Computed values

Th(SeO$_{3}$)$_{2}$ (thorium selenite) (#14) was studied in r2SCAN meta-GGA, where its B/G ratio equals 1.71, its P-wave velocity V$_{P}$ equals 3.60 km s⁻¹, its sound velocity v$_{T}$ (shear mode) equals 2.07 km s⁻¹, its mean sound velocity v$_{m}$ equals 2.30 km s⁻¹, its θ$_{D}$ equals 274 K and its κ$_{L}$,min equals 0.69 W/(m·K).
Within r2SCAN meta-GGA, Sn$_{2}$ZrCu$_{2}$S$_{5}$ (#12) is found to have a B/G ratio of 1.53, a P-wave velocity V$_{P}$ of 3.98 km s⁻¹, a sound velocity v$_{T}$ (shear mode) of 2.35 km s⁻¹, a mean sound velocity v$_{m}$ of 2.61 km s⁻¹, a θ$_{D}$ of 283 K and a κ$_{L}$,min of 0.64 W/(m·K).
AlZn$_{2}$Ag$_{9}$ (#123) was studied in r2SCAN meta-GGA (remark: metallic, and in good metals electrons carry most of the heat), where its B/G ratio equals 3.57, its P-wave velocity V$_{P}$ equals 3.94 km s⁻¹, its sound velocity v$_{T}$ (shear mode) equals 1.78 km s⁻¹, its mean sound velocity v$_{m}$ equals 2.00 km s⁻¹, its θ$_{D}$ equals 234 K and its κ$_{L}$,min equals 0.64 W/(m·K).
Within r2SCAN+rVV10, C$_{16}$H$_{10}$AgClN$_{4}$O$_{6}$ (#2) is found to have a B/G ratio of 3.23, a P-wave velocity V$_{P}$ of 3.79 km s⁻¹, a sound velocity v$_{T}$ (shear mode) of 1.77 km s⁻¹, a mean sound velocity v$_{m}$ of 2.00 km s⁻¹, a θ$_{D}$ of 268 K and a κ$_{L}$,min of 0.83 W/(m·K).
ScRh3Ga2 (Cmmm) was studied in r2SCAN meta-GGA (remark: metallic, and in good metals electrons carry most of the heat), where its B/G ratio equals 2.53, its P-wave velocity V$_{P}$ equals 5.50 km s⁻¹, its sound velocity v$_{T}$ (shear mode) equals 2.80 km s⁻¹, its mean sound velocity v$_{m}$ equals 3.14 km s⁻¹, its θ$_{D}$ equals 384 K and its κ$_{L}$,min equals 1.0 W/(m·K).
InCuZr$_{2}$ (#123) was studied in r2SCAN meta-GGA (remark: metallic, and in good metals electrons carry most of the heat), where its B/G ratio equals 2.60, its P-wave velocity V$_{P}$ equals 4.67 km s⁻¹, its sound velocity v$_{T}$ (shear mode) equals 2.35 km s⁻¹, its mean sound velocity v$_{m}$ equals 2.64 km s⁻¹, its θ$_{D}$ equals 292 K and its κ$_{L}$,min equals 0.72 W/(m·K).
VNbSrO$_{6}$ (#143) was studied in r2SCAN meta-GGA, where its B/G ratio equals 2.21, its P-wave velocity V$_{P}$ equals 5.87 km s⁻¹, its sound velocity v$_{T}$ (shear mode) equals 3.12 km s⁻¹, its mean sound velocity v$_{m}$ equals 3.49 km s⁻¹, its θ$_{D}$ equals 434 K and its κ$_{L}$,min equals 1.2 W/(m·K).
Within r2SCAN meta-GGA, Cs3IO5 (Cmcm) is found to have a B/G ratio of 2.12, a P-wave velocity V$_{P}$ of 3.07 km s⁻¹, a sound velocity v$_{T}$ (shear mode) of 1.65 km s⁻¹, a mean sound velocity v$_{m}$ of 1.85 km s⁻¹, a θ$_{D}$ of 196 K and a κ$_{L}$,min of 0.45 W/(m·K).
Within r2SCAN meta-GGA, NdSbO$_{4}$ (neodymium orthoantimonate) (#14) is found to have a B/G ratio of 4.14, a P-wave velocity V$_{P}$ of 5.50 km s⁻¹, a sound velocity v$_{T}$ (shear mode) of 2.35 km s⁻¹, a mean sound velocity v$_{m}$ of 2.66 km s⁻¹, a θ$_{D}$ of 334 K and a κ$_{L}$,min of 1.0 W/(m·K).
Rh$_{3}$Fe$_{2}$Mg (#123) was studied in r2SCAN meta-GGA (remark: metallic, and in good metals electrons carry most of the heat), where its B/G ratio equals 1.80, its P-wave velocity V$_{P}$ equals 5.89 km s⁻¹, its sound velocity v$_{T}$ (shear mode) equals 3.33 km s⁻¹, its mean sound velocity v$_{m}$ equals 3.70 km s⁻¹, its θ$_{D}$ equals 458 K and its κ$_{L}$,min equals 1.2 W/(m·K).
TaScBa$_{2}$S$_{6}$ (#14) was studied in r2SCAN meta-GGA, where its B/G ratio equals 2.19, its P-wave velocity V$_{P}$ equals 5.04 km s⁻¹, its sound velocity v$_{T}$ (shear mode) equals 2.69 km s⁻¹, its mean sound velocity v$_{m}$ equals 3.00 km s⁻¹, its θ$_{D}$ equals 310 K and its κ$_{L}$,min equals 0.70 W/(m·K).
Within r2SCAN meta-GGA, Pt6GaSb (P4/mmm) (remark: metallic, and in good metals electrons carry most of the heat) is found to have a B/G ratio of 4.05, a P-wave velocity V$_{P}$ of 4.08 km s⁻¹, a sound velocity v$_{T}$ (shear mode) of 1.76 km s⁻¹, a mean sound velocity v$_{m}$ of 1.98 km s⁻¹, a θ$_{D}$ of 236 K and a κ$_{L}$,min of 0.67 W/(m·K).
Within r2SCAN meta-GGA, Co$_{12}$Zr$_{2}$P$_{7}$ (#174) (remark: metallic, and in good metals electrons carry most of the heat) is found to have a B/G ratio of 1.94, a P-wave velocity V$_{P}$ of 7.14 km s⁻¹, a sound velocity v$_{T}$ (shear mode) of 3.95 km s⁻¹, a mean sound velocity v$_{m}$ of 4.40 km s⁻¹, a θ$_{D}$ of 582 K and a κ$_{L}$,min of 1.7 W/(m·K).
MnGa2WO8 (Cmmm) was studied in r2SCAN+U, where its B/G ratio equals 1.91, its P-wave velocity V$_{P}$ equals 7.16 km s⁻¹, its sound velocity v$_{T}$ (shear mode) equals 3.98 km s⁻¹, its mean sound velocity v$_{m}$ equals 4.43 km s⁻¹, its θ$_{D}$ equals 608 K and its κ$_{L}$,min equals 1.8 W/(m·K).
Ag$_{4}$PtY$_{5}$ (#123) was studied in r2SCAN meta-GGA (remark: metallic, and in good metals electrons carry most of the heat), where its B/G ratio equals 2.57, its P-wave velocity V$_{P}$ equals 3.97 km s⁻¹, its sound velocity v$_{T}$ (shear mode) equals 2.01 km s⁻¹, its mean sound velocity v$_{m}$ equals 2.26 km s⁻¹, its θ$_{D}$ equals 235 K and its κ$_{L}$,min equals 0.55 W/(m·K).
Within r2SCAN meta-GGA, ZnPtPdTi (#119) (remark: metallic, and in good metals electrons carry most of the heat) is found to have a B/G ratio of 2.77, a P-wave velocity V$_{P}$ of 4.91 km s⁻¹, a sound velocity v$_{T}$ (shear mode) of 2.43 km s⁻¹, a mean sound velocity v$_{m}$ of 2.72 km s⁻¹, a θ$_{D}$ of 332 K and a κ$_{L}$,min of 0.91 W/(m·K).